formula  space group  case  theory  remark  result
B4 magnesia  -  -  GGA-PBEsol  -  hole mass (harmonic mean over directions) 0.971 m_e
BeCN2  Cc, No. 9  -  r2SCAN+rVV10  -  density-of-states mass of the electrons 2.62 mₑ; electron mass in the lightest direction 0.32 mₑ; electron mass in the heaviest direction 24.6 mₑ; electrons' distance to the next band at their edge 4.50 eV; density-of-states mass of the holes 2.94 mₑ; hole mass in the lightest direction 1.10 mₑ
Zr2TaC2N  P-3m1, No. 164  -  PET-OMAD-S (machine-learned potential)  -  shear modulus (Hill average) 156.0 GPa; Young's modulus (Hill average) 387.9 GPa; elastic constant C11 443.9 GPa; elastic constant C12 140.8 GPa; elastic constant C13 170.1 GPa; elastic constant C33 421.0 GPa
tungsten disulphide  P6_3/mmc, No. 194  two-dimensional (2D) nanosheet, 1 monolayer  PBE+D3(BJ)  -  cleavage energy 0.56 J/m²
hexagonal tripotassium arsenide  -  -  GGA-PBE  -  calculated band gap 0.11 eV
Mg3Mn5O12  P1, No. 1  -  GGA-PBE  -  density 4.52 g/cm³; energy above competing phases 4 meV/atom
CoTiF8  C2/m  -  r2SCAN+U  -  largest atomic moment 2.26 μB; magnetisation 0.00 T; lead of parallel spins over the best other order -10.4 meV per magnetic atom
ordered Mo0.5W0.5C  Pmm2, No. 25  periodic 1/1 multilayer  r²SCAN  -  electron-phonon coupling constant λ 0.173; electrons' mean free path at 300 K 22.16 nm
Li4Ni3Fe4O11  C2/m, No. 12  -  r2SCAN+U  -  energy of formation -1.74 eV per atom
ordered K0.75Li0.25I  Pm-3m, No. 221  -  rSCAN  doubtful: it includes the strain energy of another functional's geometry  energy of formation -1.66 eV per atom
Tl2Sn2S3  C2/c  -  r²SCAN  -  net moment 0.00 μB per atom
white tin (elemental tin)  -  biaxial ε∥ = +3%, (001) plane  r²SCAN  -  density of states within about 0.2 eV of the Fermi level 0.469 states/eV per atom; mean Fermi velocity 13.10 10⁵ m/s; Drude plasma energy (mean over directions) 9.015 eV; Drude plasma energy (in the basal plane) 9.290 eV; Drude plasma energy (along c) 8.437 eV; resistivity times mean free path, ρλ (mean over directions) 8.600 10⁻¹⁶ Ω m²